Simulation summary

## orthorhombic ordered MoS₁.₅Se₀.₅ in Pmc2₁, No. 26, sheet, 3 ML
r²SCAN+D3(BJ)-ATM results
cleaving energy: 0.35 J/m²

## InSiTe3 in P-31m, sheet, 3 layers
SevenNet-l3i5+D3(BJ) (machine-learned potential) results
cleaving energy: 0.30 J/m²

## ZrTi2SnSe8 in C2/m, sheet, 2 layers
r²SCAN+D3(BJ) results
cleaving energy: 0.38 J/m²

## SbAsTe3 in C2/m, sheet, 1 layer
HSE06+D3 results
cleaving energy: 0.30 J/m²

## trigonal CeH₂P₂O₆ in P3̄m1, No. 164, sheet, 2 ML
rVV10 results
cleaving energy: 0.30 J/m²

## monoclinic Zr₂TiSe₃Te₃ in Cm, No. 8, sheet, 2 ML
r²SCAN+D3(BJ) results
cleaving energy: 0.38 J/m²

## trigonal PbI₂ in P3m1, No. 156, sheet, thickness 1 layer
r²SCAN+rVV10 results
cleaving energy: 0.18 J/m²

## rhombohedral ZrS₂ in R3̄m, No. 166, sheet, 4 ML
LDA results
cleaving energy: 0.17 J/m²